Simulation summary

1. Ba1 Mg1 O1 Sr2 [P4/mmm, tetragonal]: DFT-r2SCAN volume of the unit cell (Z = 1) 157.9 Å³
2. GeSb2Se4 [R3m]: vdW-DF-cx cell volume (hexagonal axes) 529.8 Å³, number of atoms in the cell 21
3. C1 O4 Si1 [C2, monoclinic]: r2SCAN+rVV10 volume of the conventional unit cell (156 atoms) 2162 Å³, volume per atom 13.86 Å³
4. SmAgUO5 [P21/c]: DFT-r2SCAN unit cell volume 482.2 Å³, number of atoms in the cell 32
5. Pd3 Rb2 Se4 [Fmmm, orthorhombic]: r2SCAN+D3(BJ) unit cell volume 944.8 Å³, number of formula units Z 4
6. F1 Mo1 O4 P1 [C2/c, monoclinic]: DFT-PBEsol (remark: doubtful: the cells may be in different spin or electronic states, so their differences needn't come from the stated change) volume of the unit cell 361.7 Å³, number of formula units Z 4, volume per atom 12.92 Å³
7. PdMnNi3 [Imm2]: PET-OMat-S (machine-learned potential) unit cell volume (Z = 2) 122.4 Å³, volume per atom 12.24 Å³
8. OsNi4 [Immm]: DFT-r2SCAN unit cell volume (Z = 2) 112.3 Å³
9. Ag2 As2 Ba1 [I4/mmm, tetragonal]: DFT-PBE volume of the conventional unit cell 241.2 Å³, number of formula units Z 2, volume per atom 24.12 Å³
10. α-Sc: DFT-PBEsol cell volume V 47.29 Å³, number of atoms in the cell 2
11. H16 Mg6 V1 [Fm-3m, cubic]: DFT-r2SCAN unit cell volume 817.0 Å³, number of atoms in the cell 92
12. rock-salt LaP [Fm-3m]: LAK unit-cell volume 230.0 Å³, number of atoms in the cell 8
13. In8Bi7P [F-43m]: DFT-PBEsol conventional cell volume 2317 Å³, number of formula units Z 4
14. GdB [Cmcm]: r2SCAN+rVV10 volume of the unit cell (Z = 4) 150.4 Å³
15. Fe1 Ni4 [Immm, orthorhombic]: DFT-PBEsol cell volume V 105.5 Å³, number of formula units Z 2, volume per atom 10.55 Å³
16. Laves phase Mg2Cu3Si: DFT-PBE unit cell volume 172.8 Å³, number of formula units Z 2
17. Sb1 Ta2 Ti1 [P42/mmc, tetragonal]: DFT-PBEsol cell volume V (Z = 2) 141.8 Å³
18. Hf1 K1 O6 Sc1 Sn1 [Pm, monoclinic]: SevenNet-0 (machine-learned potential) unit cell volume 142.1 Å³, number of formula units Z 1
19. Ga2 Ge2 Te5 [P-3m1, trigonal]: rev-vdW-DF2 unit cell volume 244.1 Å³, number of formula units Z 1
20. Ca1 Cl6 Cs2 Ge1 [Fm-3m, cubic]: DFT-PBEsol unit cell volume (Z = 4) 1195 Å³
21. corundum-type Cr2O3: DFT-PBEsol volume of the conventional unit cell (hexagonal axes, Z = 6) 279.5 Å³, volume per atom 9.317 Å³
22. AgZnRuF6 [P-31c]: DFT-r2SCAN unit-cell volume (18 atoms) 256.0 Å³
23. Se3 Si1 Tl2 [P-1, triclinic]: DFT-PBEsol unit cell volume (12 atoms) 337.0 Å³
24. PbSb2O6 [R3]: PBE+D3(BJ) unit cell volume (hexagonal axes) 396.3 Å³, number of atoms in the cell 27
25. Pd2 Si3 [P-4c2, tetragonal]: PET-OMat-S (machine-learned potential) volume of the unit cell 313.9 Å³, number of atoms in the cell 20, volume per atom 15.70 Å³
26. K2(HF)4F2·H2O [C2, monoclinic]: r2SCAN+rVV10 unit cell volume (30 atoms) 369.3 Å³
27. O2 Si1 [C2, monoclinic]: r2SCAN+rVV10 volume of the conventional unit cell 1760 Å³, number of formula units Z 40, volume per atom 14.67 Å³
28. Ag1 Ba1 La1 O3 [P21/m, monoclinic]: DFT-r2SCAN unit cell volume (12 atoms) 245.3 Å³
29. Cu2 Ge1 S1 Te2 [Imm2, orthorhombic]: PET-OMat-S (machine-learned potential) unit cell volume 292.4 Å³, number of formula units Z 2
30. AlCu [R-3m]: DFT-r2SCAN volume of the unit cell (hexagonal axes) 79.87 Å³, number of atoms in the cell 6, volume per atom 13.31 Å³
31. Cr1 Li4 Na1 O4 [Pmmn, orthorhombic]: PBE+U volume of the unit cell 226.4 Å³, number of atoms in the cell 20
32. Cs1 F2 [Pa-3, cubic]: DFT-r2SCAN unit cell volume (12 atoms) 325.8 Å³